Calculated properties

At the PBEsol level, Zr5GeTa2C2 (I4/mmm) shows a D(E) averaged from about 0.4 eV below to about 0.4 eV above E$_F$ of 0.833 states/eV per atom, a polycrystalline shear modulus in the Voigt-Reuss-Hill approximation of 57.58 GPa, a polycrystalline Young's modulus (Hill) of 153.1 GPa, an ω$_{max}$(Γ) of the simulation cell of 615.9 cm-1, a Poisson's ratio ν$_H$ in the Hill approximation of 0.330 and a longitudinal wave speed c$_L$ in a polycrystal of 5.106 km s⁻¹.
According to r²SCAN, a neutral B vacancy in BaRu2BP (I4mm) (25-atom cell) has a D(E) averaged from about 0.4 eV below to about 0.4 eV above E$_F$ of 0.521 states/eV per atom.